Computed values

According to DFT (r2SCAN), cubic YPtPdIn (space group F4̄3m) has a unit cell volume (Z = 4) of 307.9 Å³ and a volume per atom of 19.24 Å³.

At the r2SCAN+D3(BJ)-ATM+SOC level, YAuCuIn (space group Imm2) shows a unit cell volume (8 atoms) of 154.2 Å³ and a volume per atom of 19.27 Å³.

At the DFT-PBEsol level, orthorhombic MgHfPd₂ (space group Cmmm) shows a cell volume V (16 atoms) of 271.0 Å³.

At the hybrid DFT (HSE06) level, geikielite (MgTiO3) (space group R-3) shows a unit cell volume (hexagonal axes) of 305.4 Å³ and a number of formula units Z of 6.

According to hybrid DFT (HSE06), monoclinic Li₉BN₄ (space group C2/m) has a volume of the conventional unit cell of 530.9 Å³ and a number of formula units Z of 4.

At the r2SCAN+rVV10 level, monoclinic Ba₃P₂S₈ (space group C2/c) shows a unit cell volume (52 atoms) of 1326 Å³ and a volume per atom of 25.50 Å³.

According to DFT (r2SCAN), tetragonal Zr₃TiO₈ (space group I4̄2m) has a conventional cell volume of 265.9 Å³ and a number of atoms in the cell of 24.

According to DFT-PBEsol, orthorhombic Hf₃NbC₄ (space group Pmmm) has a cell volume V of 94.93 Å³ and a number of atoms in the cell of 8.

At the DFT (r2SCAN) level, monoclinic Ag₄SbAs₃Se₄ (space group Pm) shows a unit cell volume of 318.8 Å³ and a number of atoms in the cell of 12.

At the PET-MAD-S 1.6 (machine-learned potential) level, orthorhombic Ir₂Sn (space group Pnma) shows a cell volume of 191.6 Å³ and a number of formula units Z of 4.

At the DFT (r2SCAN) level, orthorhombic Sr₃PtHf₂O₉ (space group Cmcm) shows a unit cell volume (60 atoms) of 788.4 Å³.

At the DFT-PBEsol level, CsHF (space group C2/m) shows a volume of the conventional unit cell of 271.5 Å³ and a number of formula units Z of 4.